Calculated properties

La3Pd4Ga4 (Immm) by r²SCAN => L* (CIELAB colour) 78, a* (CIELAB colour) -1, yellowness (b*) 1, C* 2